## tetragonal RbNa2Np2O7 (I4/mmm)
r2SCAN results
volume of the conventional unit cell: 361.4 Å³
number of atoms in the cell: 24
volume per atom: 15.06 Å³

## tetragonal Au2CuGa (P4/mmm)
mBEEF results
cell volume (4 atoms): 60.22 Å³

## monoclinic TmAcW2N6 (C2/c)
r2SCAN results
unit-cell volume: 622.0 Å³
number of atoms in the cell: 40

## wurtzite-stannite Cu2MnSiSe4
MACE-MPA-0 (machine-learned potential) results
unit cell volume: 355.2 Å³
number of formula units Z: 2
volume per atom: 22.20 Å³

## monoclinic Sr3Zn2P4 (C2/m)
PET-MAD-S 1.6 (machine-learned potential) results
unit cell volume (18 atoms): 410.9 Å³

## monoclinic BC9N2 (Cm)
r2SCAN+rVV10 results
cell volume (48 atoms): 430.1 Å³
volume per atom: 8.960 Å³

## tetragonal CoZn2Sn (P4_2/mnm)
r2SCAN+rVV10 results
unit cell volume (16 atoms): 267.2 Å³
volume per atom: 16.70 Å³

## monoclinic La6Ru2Ge (C2/c)
r2SCAN results
unit cell volume: 1063 Å³
number of formula units Z: 4